Simulation summary

PbYAgS₃ in #12 | r2SCAN | hull distance 23 meV atom⁻¹ | cohesive energy per atom 4.35 eV atom⁻¹ | calculated density 5.97 g/cm3 | energy of formation including the spin-orbit interaction -1.198 eV atom⁻¹
Ca₂BN₂Br in #166 | r2SCAN | hull distance 0.0 meV atom⁻¹ | cohesive energy per atom 5.19 eV atom⁻¹ | calculated density 2.97 g/cm3
C₃H₆Cl₆Si₃ in #2, 1 GPa | rVV10 (remark: without LO-TO splitting) | highest Γ-point phonon frequency 3036 cm^-1
Co₃RuAl₂ in #99 | PBEsol | cell parameter a 2.829 Å | c 8.852 Å | calculated density 7.778 g/cm3 | average nearest-neighbour interatomic distance 2.459 Å | mean interatomic distance between ruthenium and its 14 nearest neighbouring atoms 2.697 Å
vanadium aluminium carbide in #160 | r2SCAN | C11 357 GPa | C12 87.1 GPa | C13 109 GPa | C33 346 GPa | C44 151 GPa | C14 -19.3 GPa
Y3Sc7 in C2/m | r2SCAN | Y 4d PDOS at EF (states/eV/Y atom) 1.11 | Sc 3d PDOS at EF (states/eV/Sc atom) 0.95
La₂ZnCoO₆ in #148 | r2SCAN+U | hull distance 0.0 meV atom⁻¹ | calculated density 7.13 g/cm3
Ba₂ScHO₃ in #107 | r2SCAN + SOC | valence-band spin splitting 42 meV | spin-splitting energy ΔE (CB) 0.00 meV
Tl₃ScPa₂Te₆ in #12 | r2SCAN+rVV10 | nearest-neighbour bond length d(Sc–Te) 2.97 Å | nearest-neighbour bond length d(Pa–Te) 3.10 Å | nearest-neighbour bond length d(Tl–Te) 3.38 Å
Ti₃Cu₄Si₂ in #189 | PET-MAD-S 1.6 (machine-learned potential) | ΔEf -0.45 eV atom⁻¹
Gd₃Au₃Sb₄ in #220 | r2SCAN+rVV10 | pressure derivative of the band gap -3.5 meV/GPa | calculated volumetric deformation potential of the energy gap 0.31 eV | calculated V(∂Eg^dir/∂V) -1.38 eV | volume scaling exponent of the magnetic moment 0.02 | bulk modulus B 89.0 GPa
MgV(CO₃)₂ in #148 | r2SCAN+U | Curie–Weiss temperature -9.5 K
KGdCuO₃ in #12 | r2SCAN | DOS effective mass md* of the conduction band 11 m0 | Nc at 300 K 9.4e+20 per cm³ | energy separation to the next conduction band of the same spin 0.00 eV | effective mass of holes 0.93 m0 | hole DOS mass mdh 5.6 m0 | valence-band effective DOS at 300 K 3.3e+20 per cm³
gadolinium hexaboride in #221 | r2SCAN | unscreened Drude plasma energy 4.98 eV | lowest-energy plasmon 1.97 eV | above-plasmon transparency window width 0.00 eV | −ε1/ε2 at 633 nm 0.17 | opaque-surface solar absorptance α_sol 49 % | visible light transmission (VLT) through a 10 nm film 71 %
ordered AgAlSe₁.₅S₀.₅ in #5, free carriers (electrons) | HSE06 + SOC | thermopower at 300 K for a doping level of 1e+18 cm⁻³ -280 uV/K | thermopower at 300 K for a doping level of 1e+19 cm⁻³ -111 uV/K | thermopower at 300 K for a doping level of 1e+20 cm⁻³ -29 uV/K
HgBeTe₂ in #8, free carriers (electrons) | HSE06 + SOC | thermopower at 300 K for a doping level of 1e+18 cm⁻³ -375 uV/K | thermopower at 300 K for a doping level of 1e+19 cm⁻³ -233 uV/K | thermopower at 300 K for a doping level of 1e+20 cm⁻³ -124 uV/K | thermopower at 300 K for a doping level of 1e+21 cm⁻³ -37 uV/K